DFT results

compound	symmetry	case	functional	remark	result
tetragonal Ti<sub>2</sub>Pr<sub>2</sub>O<sub>5</sub>S<sub>2</sub> (001)	#139	S-terminated, with Pr beneath	r²SCAN	4f levels left out	half the trace of the surface stress tensor (tensile positive) 1.7 N/m
AgAlGe2O6	C2/c	Ge vacancy	HSE06	further charges may be stable	(+/0) charge transition level above the VBM 0.60 eV; donor ionization energy (+/0) 2.64 eV; acceptor ionization energy (0/−) 1.14 eV; (0/−) charge transition level below the CBM 2.10 eV; (−/2−) charge transition level above the VBM 1.17 eV; (−/2−) charge transition level below the CBM 2.07 eV
rhombohedral CH<sub>6</sub>F<sub>6</sub>N<sub>3</sub>P	#166	-	r²SCAN+rVV10	-	calculated E<sub>gap</sub> 6.0 eV
Na2CaMnF6	R3	-	r²SCAN+U	-	nearest-neighbour Mn–F distance 2.11 Å; nearest-neighbour Ca–F distance 2.22 Å; nearest-neighbour Na–F distance 2.24 Å
CuWTa<sub>2</sub>	-	thin (110)-oriented layer, thickness ≈ 9 Å	r²SCAN	-	workfunction 4.8 eV
rhombohedral HfNF	#166	-	r²SCAN	-	conduction-band effective mass 0.96 m0
amorphous Si55K23Mg22 oxide	-	-	r²SCAN+rVV10	a learned potential made the glass; this method failed its lab check; its conductivities tend to be low	κ<sub>AF</sub>(600 K) 0.870 W/mK
monoclinic C<sub>5</sub>H<sub>9</sub>NO	#14	-	r²SCAN+rVV10	-	calculated minimum direct band gap 5.02 eV
monoclinic RhSbO<sub>4</sub>	#14	for T = 300 K	r²SCAN	-	frequency at 50% cumulative lattice thermal conductivity for 100 nm grains 124 1/cm; frequency at 90% cumulative lattice thermal conductivity for 100 nm grains 267 1/cm
monoclinic SnHgAg<sub>2</sub>TeS<sub>3</sub>	#8	-	r²SCAN with spin–orbit coupling	The undoped crystal's own electrons and holes change the coefficient by 10 μV/K or more up to 10¹⁹ per cm³ at 300 K, up to 10²⁰ at 600 K and up to 10²⁰ at 900 K, and the second set's often at heavier doping and lower temperature too. Those values, of which some even have their sign reversed, hang on the gap, and on giving electrons and holes the same relaxation time. r2SCAN usually makes a gap too narrow. HSE06 gives these bands a gap of 0.66 eV	undoped Seebeck coefficient along the third-best conducting direction at 300 K -234 uV/K; undoped Seebeck coefficient along the third-best conducting direction at 600 K -158 uV/K; undoped Seebeck coefficient along the third-best conducting direction at 900 K -142 uV/K
tetragonal VCaO<sub>2</sub>	#141	-	r²SCAN+U	-	cell volume per atom 12 Å³ per atom
rhombohedral PtPdLi<sub>2</sub>H<sub>6</sub>	#148	-	r²SCAN	-	ε″ (interband, 3 eV) 5.1; ε″ (interband, 5 eV) 3.6
trigonal Pd<sub>3</sub>Te<sub>4</sub>	#164	-	r²SCAN+rVV10	-	exfoliation energy normalised by in-plane area 53.4 meV Å⁻²; exfoliation energy without dispersion correction 30.1 meV Å⁻²
Sc on InP(110)	-	-	r²SCAN with HSE06 band edges	this method failed a lab check: a barrier's change between two contacts on one III–V crystal; this method failed a lab check: a barrier's change between two nitrides or other such compounds on Si or Ge	n-type SBH 0.142 eV; p-type SBH 1.19 eV
cubic GaInAu	#216	-	r²SCAN	-	unscreened Drude plasma energy 7.48 eV; first (lowest) plasmon energy 10.96 eV; plasmonic figure of merit −ε′/ε″ at 633 nm 0.00; fraction of incident sunlight absorbed by an opaque specimen 26 %; visible light transmittance of a 10 nm film 11 %; average interband ε₂ between 800 and 2500 nm 32
monoclinic Pu<sub>2</sub>BiNa<sub>3</sub>Te<sub>6</sub>	#12	-	HSE06	-	calculated E<sub>gap</sub> 1.9 eV
monoclinic InHgCsI<sub>4</sub>	#11	-	r²SCAN+rVV10	-	number of electrons in occupied 5p states per In atom 1.7; number of electrons in occupied 5p states per I atom 5.3; band center ε_5p − E<sub>VBM</sub> of occupied I states -1.62 eV
monoclinic RuPbO<sub>3</sub>	#11	-	mTASK	-	calculated E<sub>gap</sub> 0.7 eV
trigonal Zn<sub>3</sub>CdMg<sub>2</sub>Te<sub>6</sub>	#156	-	r²SCAN+D4	-	conduction-band effective mass 0.14 m0
tetragonal Au<sub>2</sub>CoSc<sub>3</sub>	#123	-	r²SCAN	-	cell volume per atom 18 Å³ per atom
monoclinic Y<sub>2</sub>Sc<sub>4</sub>C<sub>3</sub>Bi<sub>3</sub>	#15	-	r²SCAN	-	Fermi-level DOS projected onto Y 4d orbitals (per eV per Y atom) 0.53; Fermi-level DOS projected onto Sc 3d orbitals (per eV per Sc atom) 0.43; Fermi-level DOS projected onto C 2p orbitals (per eV per C atom) 0.018; Fermi-level DOS projected onto Bi 6s orbitals (per eV per Bi atom) 0.015; Fermi-level DOS projected onto Bi 6p orbitals (per eV per Bi atom) 0.23
ErCuIn	P-62m	(21-31) surface	r²SCAN	-	surface energy 1.4 J/m²
triclinic Ag<sub>2</sub>F<sub>5</sub>	#2	mercury on the silver site (site 3 of 4), 1 of 8 replaced	LDA	-	density of states within about 0.4 eV of the Fermi energy 0.279 states/eV per atom
monoclinic Zn<sub>7</sub>Rh<sub>3</sub>	#12	-	r²SCAN	-	second-order elastic constant C<sub>46</sub> -6.4 GPa